First-principles data

crystal, space group, theory, result
Al2FeZnTe6, P2, r2SCAN+rVV10, volume of the unit cell (80 atoms) 2310 Å³
KIO3, Cc, r2SCAN+rVV10, conventional cell volume 342.6 Å³; number of formula units Z 4